Calculated properties

compound	symmetry	system	method	remark	result
melt-quenched amorphous Sn0.54Ge0.3Ga0.16Ox	-	-	r2SCAN+rVV10	a learned potential made the glass	mass density ρ_m 5.771 g/cc; modulus of elasticity 95.198 GPa; mean cationic coordination number ⟨CN⟩ 5.233; average bond length 1.974 Å; energy of formation ΔE_f -1.750 eV atom⁻¹
Ca2ZnSi3	Fmmm, #69	-	DFT (r2SCAN)	-	interband part of Im ε(ω) at a photon energy of 0.5 eV 14; interband part of Im ε(ω) at a photon energy of 0.75 eV 16; interband part of Im ε(ω) at a photon energy of 1 eV 18; interband part of Im ε(ω) at a photon energy of 1.25 eV 16; interband part of Im ε(ω) at a photon energy of 1.5 eV 10; interband part of Im ε(ω) at a photon energy of 2 eV 5.4
Si3Te5Se	P21/c	-	DFT (r2SCAN)	-	shear modulus 10 GPa; modulus of elasticity 24 GPa
CrNb3Se6	P1, #1	-	DFT (r2SCAN)	-	B/G ratio 1.44; longitudinal elastic wave velocity (v_l) 4.37 km/s; transverse wave speed c_T 2.62 km/s; average sound speed v_avg 2.90 km/s; Debye characteristic temperature 313 K; glass limit of κ_lat 0.70 W m⁻¹ K⁻¹
SrMgAg2In2	P-3m1	-0.5% biaxial strain in the (0001) plane	hybrid DFT (HSE06)	doubtful	strain-induced change in total energy 0.520 meV per atom
Hf3Ir2RhAl3	P-62m	(10-10) surface, 18.6 Å film	MS-PBEl	-	electronic density of states near the Fermi level (within about 0.2 eV) 0.607 states/eV per atom
Mg2MnVO6	P1, #1	-	r2SCAN+U	-	magnetisation μ_0M 0.47 T
interface of Al0.3125Ga0.6875As0.4375P0.5625 with GaAs0.25P0.75, strained to AlP (001)	-	-	HSE06+SOC	-	ΔE_c (second layer relative to the first layer) 0.173 eV; ΔE_v (first layer relative to the second layer) -0.046 eV; calculated bandgap of the first layer 1.918 eV; calculated bandgap of the second layer 2.045 eV
pyrite-type platinum dibismuthide	Pa-3, #205	-	Meep, on r2SCAN	-	WGP extinction ratio at 193 nm 11.4 dB; wire-grid transmittance T at λ = 193 nm 27 %
Ca4SbNSe	Cmcm, #63	-	hybrid DFT (HSE06)	-	calculated band gap 1.56 eV
A15 trimolybdenum silicide	Pm-3n, #223	vanadium incorporated on the Si sublattice, substituted fraction x = 1/8	hybrid DFT (HSE06)	doubtful: it includes the strain energy of another functional's geometry	substitution energy 1.66 eV
cubic yttrium oxide	Ia-3, #206	Pt in an interstitial position	r2SCAN with HSE06 band edges	further charges may be stable	zero-phonon line (ZPL) for hole capture at q = +1 2.86 eV; E_rel (h⁺ capture at q = +1) 1.26 eV; average phonon energy ⟨ħω⟩ for hole trapping at a defect of charge +1 53 meV; lower bound on the Huang–Rhys factor S for hole capture in charge state +1 23.5; classical barrier ΔE_b for non-radiative hole capture in the +1 charge state 0.51 eV; PL peak position for radiative hole capture by the +1 charge state 1.60 eV
LaCo5P3	Cmcm	neutral La vacancy, La-rich	DFT (r2SCAN)	-	formation energy before relaxation 4.81 eV; net magnetic moment change Δμ -1.8 Bohr magnetons
high-pressure orthorhombic iron tetraphosphide	-	p-type carriers	r2SCAN+SOC	The undoped crystal's own electrons and holes change the coefficient by 10 μV/K or more up to 10¹⁸ per cm³ at 900 K, and the second set's often at heavier doping and lower temperature too. Those values hang on the gap, and on giving electrons and holes the same relaxation time. r2SCAN usually makes a gap too narrow. HSE06 gives these bands a gap of 1.81 eV	Seebeck coefficient at 900 K and a carrier concentration of 1e+18 cm⁻³ 493 uV/K; Seebeck coefficient at 900 K and a carrier concentration of 1e+19 cm⁻³ 535 uV/K; Seebeck coefficient at 900 K and a carrier concentration of 1e+20 cm⁻³ 342 uV/K; Seebeck coefficient at 900 K and a carrier concentration of 1e+21 cm⁻³ 161 uV/K
VSiP	P4/nmm, #129	-	DFT (PBEsol)	-	formation energy -0.62 eV atom⁻¹
SrZrTe4	Cmcm, #63	-	r2SCAN+rVV10	-	N(E_F) 0.40 per eV per atom